## calcium hydride iodide [P4/nmm]
r²SCAN+rVV10 results
electron mass (in the ab plane): 0.58 m_e
electron mass (along c): 0.45 m_e

## K3Sr(PO4)2 [C2/m]
r2SCAN results
electron mass (at 21° from [101]): 12 m_e

## C$_4$H$_4$O$_5$N [P$\bar{1}$]
r²SCAN+rVV10 results
electron mass (at 3° from [1−10]): 6.7 m_e
electron mass (at 8° from [110]): 14 m_e

## Na$_2$VF$_6$ (sodium vanadium fluoride) [C2/m]
r²SCAN+U results
electron mass (at 5° from the normal to the ab plane): 17 m_e
electron mass (at 5° from a): 26 m_e
electron mass (along b): 46 m_e

## BaCo(PO$_4$)$_2$ [C2/m]
r²SCAN+U results
electron mass (along b): 2.6 m_e
electron mass (along a): 6.5 m_e

## BaZn$_2$Hf$_2$O$_7$ (barium zinc hafnium oxide) [I4/mmm]
r2SCAN results
electron mass (in the ab plane): 0.43 m_e
electron mass (along c): 0.53 m_e

## Cs4CuAuAs2 [C2/m]
r²SCAN+rVV10 results
electron mass (along a): 0.32 m_e
electron mass (normal to the ab plane): 0.43 m_e
electron mass (along b): 0.52 m_e

## Mn$_4$B$_2$S$_6$O$_{25}$ [P$\bar{3}$]
r²SCAN+U results
electron mass (in the ab plane): 31 m_e

## Fr$_2$PdF$_4$ (francium palladium fluoride) [P4/mmm]
r2SCAN results
electron mass (in the ab plane): 3.9 m_e
electron mass (along c): 18 m_e

## BiAlTeCl$_4$ [I$\bar{4}$]
r²SCAN+rVV10 results
electron mass (in the ab plane): 2.0 m_e
electron mass (along c): 3.2 m_e

## AgW$_3$O$_9$F [Cc]
r2SCAN results
electron mass (at 6° from a): 2.7 m_e
electron mass (along b): 3.7 m_e
electron mass (at 6° from the normal to the ab plane): 18 m_e

## NiCo$_2$SiO$_4$ [Cm]
r²SCAN+U results
electron mass (along b): 0.39 m_e
electron mass (at 5° from [101]): 0.57 m_e
electron mass (at 10° from [10−1]): 0.77 m_e

## KAgSn2Br6 [P1]
r²SCAN+rVV10 results
electron mass (at 5° from [11−1]): 0.37 m_e
electron mass (at 10° from [101]): 1.2 m_e
electron mass (at 18° from [1−1−1]): 2.9 m_e

## Sn$_4$SiS$_6$ [Cc]
r²SCAN+rVV10 results
electron mass (at 16° from a): 0.51 m_e
electron mass (at 16° from the normal to the ab plane): 2.8 m_e
electron mass (along b): 5.5 m_e

## Rb$_4$PuF$_{10}$ (rubidium plutonium fluoride) [P4/m]
r2SCAN results
electron mass (along c): 5.0 m_e

## LiPb$_2$BiO$_4$ (lithium lead bismuth oxide) [Pmmn]
r²SCAN+rVV10 results
electron mass (along b): 0.39 m_e
electron mass (along c): 0.72 m_e
electron mass (along a): 1.3 m_e